First-principles data

* B20 RuGe: r²SCAN E_coh 5.35 eV/atom
* double perovskite Ca2AlTaO6: r²SCAN E_coh 6.64 eV/atom